According to r²SCAN, Sc₃CBi [#221] has a shear modulus G of 72 GPa and a Young's modulus of elasticity of 175 GPa.